Computed values

We ran r2SCAN+rVV10 on ordered SnSe$_{0.5}$S$_{1.5}$ (space group P$\bar{1}$, No. 2) and found that its hole DOS effective mass is 4.5 mₑ, its effective DOS N$_v$ (T = 300 K) is 2.4e+20 cm^-3 and its valence-band separation E$_{v1}$ − E$_{v2}$ is 0.04 eV.
We ran HSE06+BSE on face-centered cubic argon (at p = 8 GPa) and found that its E$_b$ (lowest direct exciton) is 1.299 eV, its energy of the first bright exciton is 9.976 eV and its RI at 589 nm (incl. excitons) is 1.615. When Ar (fcc, Fm-3m) at ambient pressure is measured, the exciton binding energy is 2.36 eV (Wannier series Rydberg, fitted for n >= 2). When Ar (solid, Fm-3m) at ambient pressure is measured, the refractive index is 1.29 (20 K).
We ran r2SCAN with HSE06 band edges on a Se monovacancy (VSe) in ordered ZnSe$_{0.2}$S$_{0.8}$ (space group I$\bar{4}$m2, No. 119) and found that its unpaired electron count at charge +2 is 0.00, its unpaired electron count at charge 0 is 0.00, its unpaired electron count at charge -1 is 1 and its unpaired electron count at charge -2 is 0.00.
When BaSrAs (space group P2$_1$/m, No. 11) is calculated with r2SCAN+rVV10 (remark: elastically unstable), the elastic constant C$_{11}$ is 21.6 GPa, the elastic constant C$_{12}$ is 4.2 GPa, the elastic constant C$_{13}$ is 5.6 GPa, the elastic constant C$_{22}$ is 35.7 GPa, the elastic constant C$_{23}$ is 11.2 GPa and the elastic constant C$_{33}$ is 37.0 GPa.
We ran HSE06 on GaCrTaO$_6$ (space group P4$_2$nm, No. 102) and found that its calculated E$_{gap}$ is 1.8 eV.
We ran r2SCAN+rVV10 on F-43m GaAs(110) on P-4m2 InGaAs2(100) [zincblende (110)] (remark: not checked against measurements) and found that its valence band lineup (GaAs measured from InGaAs$_2$) is -0.13 eV and its conduction band lineup (GaAs measured from InGaAs$_2$) is 0.56 eV.
When TaPt$_5$ (space group Cmmm, No. 65) is calculated with PBEsol, the wavenumber of the lowest-lying optical phonon at the Brillouin zone centre (negative if imaginary) is 95.94 1/cm.
We ran r2SCAN on SrRuVO$_6$ (space group P3, No. 143) and found that its hole effective mass m$_h$* in the (001) plane is 6.5 mₑ and its hole eff. mass (c direction) is 16 mₑ.
When Y$_2$TiAl$_3$ (space group R$\bar{3}$m, No. 166) is calculated with r2SCAN, the Ti–Al nearest-neighbor distance is 2.79 angstrom and the Y–Al nearest-neighbor distance is 3.23 angstrom.
We ran PBEsol on barium tungstate (space group I4$_1$/amd, No. 141) and found that its formation enthalpy is -2.7 eV per atom. Experiment gives BaWO4 (I41/a) a formation enthalpy of -402 kcal/mol (298 K).
When ordered Mg$_{0.2}$Zn$_{0.8}$Ga (space group C2/m, No. 12) is calculated with r2SCAN (remark: elastically unstable), the density is 5.91 g/cm³.
When Nb$_3$MoV$_8$ (space group P$\bar{4}$m2, No. 115) is calculated with PBEsol, the longitudinal acoustic velocity (polycrystalline average) is 6.037 km/s, the shear sound speed (polycrystalline) is 2.542 km/s and the θ$_D$ from elastic constants is 350.8 K.
When Mg$_3$ZrRh$_4$ (space group R$\bar{3}$m, No. 166) is calculated with r2SCAN, the formation enthalpy is -0.7 eV per atom.
When Sb$_3$Te$_2$Se (space group P$\bar{3}$m1, No. 164) is calculated with vdW-DF-cx, the cell volume per atom is 30 Å3/atom.
We ran r2SCAN on Ni$_{15}$Cu$_4$Ge (space group P4/mmm, No. 123) and found that its Ni-3d N(E$_F$) per eV per Ni atom is 0.79, its Cu-3d N(E$_F$) per eV per Cu atom is 0.23, its Ge-4s N(E$_F$) per eV per Ge atom is 0.10 and its Ge-4p N(E$_F$) per eV per Ge atom is 0.20.
We ran r2SCAN+rVV10 on HfS2 on BiOI and found that its areal binding energy is 12.4 meV Å⁻², its interlayer distance is 3.55 angstrom and its potential step due to the interface dipole is 0.0842 eV.